Simulation summary

With r²SCAN+U, we obtain for orthorhombic Cu7 F32 Sr8 Zn1 [Immm] a unit cell volume of 1357 Å³ and a number of formula units Z of 2.